Calculated properties

We ran r2SCAN+rVV10 on Sc2SeSBr2 (Pmm2) and found that its V/N is 25.9 Å^3/atom.